First-principles data

Task: estimate the SevenNet-0 (machine-learned potential) result for CuTaW2 [P4mm].
Answer: unit cell volume (Z = 1) 61.92 Å³

Q: What does DFT-PBE give for hcp Gd?
A: The unit cell volume is 67.03 Å³, the number of atoms in the cell is 2 and the volume per atom is 33.51 Å³.

Task: estimate the DFT-HSE06 result for tetragonal Br4CaK2 [I4/mmm].
Answer: unit cell volume 537.6 Å³ and number of formula units Z 2

Task: estimate the DFT-PBEsol result for tetragonal Al4Mg [I4/m].
Answer: unit cell volume (10 atoms) 172.3 Å³

Q: What does DFT-PBEsol give for orthorhombic AgBr3Cu2 [Cmcm]?
A: The unit cell volume (24 atoms) is 598.7 Å³.

Q: What does DFT-r2SCAN give for Ca6Ti3Ta5N14 [P-3m1]?
A: The unit cell volume is 323.4 Å³, the number of atoms in the cell is 28 and the volume per atom is 11.55 Å³.

Task: estimate the SCAN result for orthorhombic Si5Sn3 [Cmm2].
Answer: unit cell volume (16 atoms) 400.1 Å³

Q: What does rev-vdW-DF2 give for SiC [P63/mmc]?
A: The unit cell volume is 58.14 Å³ and the number of atoms in the cell is 4.

Q: What does r2SCAN+U+rVV10 give for Cs2MnBr4 [Cmc21]?
A: The unit cell volume (Z = 4) is 1180 Å³ and the volume per atom is 42.13 Å³.

Q: What does DFT (LDA) give for hexagonal Hg2U [P6/mmm]?
A: The unit cell volume is 63.61 Å³ and the number of atoms in the cell is 3.

Task: estimate the DFT-PBE result for tetragonal Br6TeTl2 [P4/mnc].
Answer: unit cell volume 651.4 Å³ and number of atoms in the cell 18

Q: What does SevenNet-l3i5+D3(BJ) (machine-learned potential) give for tetragonal Al4As4GaP [I-4]?
A: The unit cell volume is 444.1 Å³, the number of atoms in the cell is 20 and the volume per atom is 22.20 Å³.

Q: What does PET-MAD-S 1.6 (machine-learned potential) give for cubic GaInNb6 [Pm-3]?
A: The unit cell volume (8 atoms) is 144.4 Å³.

Task: estimate the DFT-r2SCAN result for CaNb10O18 [Pc].
Answer: unit cell volume 702.4 Å³ and number of formula units Z 2

Task: estimate the DFT-PBEsol result for Ta4V3 [P6/mmm].
Answer: unit cell volume (Z = 1) 110.8 Å³

Task: estimate the PBE+D3 result for hexagonal LiSbZn.
Answer: unit cell volume (Z = 2) 122.5 Å³

Q: What does rev-vdW-DF2 give for trigonal CrSSe [P3m1]?
A: The unit cell volume is 55.10 Å³ and the number of atoms in the cell is 3.

Task: estimate the DFT-PBE result for cubic In [Fm-3m].
Answer: unit cell volume (4 atoms) 109.0 Å³

Task: estimate the DFT-PBE result for hexagonal BaTaTe3 [P63/mmc].
Answer: unit cell volume 332.9 Å³, number of atoms in the cell 10 and volume per atom 33.29 Å³

Q: What does DFT-r2SCAN give for TaZn2Al [P4/mmm]?
A: The unit cell volume (Z = 1) is 59.60 Å³ and the volume per atom is 14.90 Å³.

Q: What does DFT-HSE06 give for tetragonal GaIn4Sb5 [I-4]?
A: The unit cell volume is 675.0 Å³ and the number of atoms in the cell is 20.

Q: What does PET-MAD-S 1.6 (machine-learned potential) give for AlB2-type B2Y?
A: The unit cell volume (Z = 1) is 36.72 Å³ and the volume per atom is 12.24 Å³.

Task: estimate the DFT-r2SCAN result for Ca2Pb3O8 [C2/m].
Answer: unit cell volume 396.8 Å³, number of formula units Z 2 and volume per atom 15.26 Å³

Task: estimate the DFT-HSE06 result for ScVO3 [Pnma].
Answer: unit cell volume (20 atoms) 205.4 Å³

Task: estimate the r2SCAN+rVV10 result for orthorhombic GaPbRbTe3 [Cmcm].
Answer: unit cell volume (Z = 4) 864.7 Å³

Task: estimate the DFT-r2SCAN result for TaNb3Mo4 [Pmmm].
Answer: unit cell volume (8 atoms) 133.2 Å³ and volume per atom 16.65 Å³

Q: What does PET-OMAD-S (machine-learned potential) give for AlGa3SbP3 [R3m]?
A: The unit cell volume (hexagonal axes) is 530.5 Å³ and the number of formula units Z is 3.

Q: What does PBEsol+D3 give for monoclinic ClCsO3 [P21/m]?
A: The unit cell volume (Z = 2) is 197.3 Å³.

Task: estimate the PET-OMAD-S (machine-learned potential) result for NbTiSi4 [C2/m].
Answer: unit cell volume (12 atoms) 169.8 Å³

Q: What does DFT-PBEsol give for tetragonal CaPd2Si2 [I4/mmm]?
A: The unit cell volume is 170.7 Å³, the number of atoms in the cell is 10 and the volume per atom is 17.07 Å³.

Task: estimate the DFT (LDA) result for monoclinic Al3GaSe6 [Cm].
Answer: unit cell volume 524.9 Å³ and number of atoms in the cell 20

Task: estimate the PW91 result for hexagonal NTa [P-62m].
Answer: unit cell volume (Z = 3) 69.24 Å³ and volume per atom 11.54 Å³